crystal; space group; method; result
Al5Ga3N8; P3m1; r2SCAN; "cell volume V 172.4 Å³; number of formula units Z 1; volume per atom 10.77 Å³"
Ca2NiO3Br; P4/nmm; r2SCAN+D3(BJ); conventional cell volume (Z = 2) 204.9 Å³
HfRhCuSi2; I-4m2; MACE-MPA-0 (machine-learned potential); "volume of the conventional unit cell 146.8 Å³; number of formula units Z 2"
PdIr2Ge; Cm; r2SCAN; "unit cell volume 481.0 Å³; number of atoms in the cell 32"
Ga2ScBaO6; R-3; PBEsol; "volume of the unit cell (hexagonal axes, Z = 3) 443.6 Å³; volume per atom 14.79 Å³"
SnLaMg; I4/mmm; r2SCAN; "unit-cell volume 346.8 Å³; number of atoms in the cell 12; volume per atom 28.90 Å³"
Bi2As2TeS5; P-1; r2SCAN+D4; "conventional cell volume 523.4 Å³; number of formula units Z 2; volume per atom 26.17 Å³"
Ga2Ir3Ta; P4/mmm; r2SCAN; cell volume (6 atoms) 86.64 Å³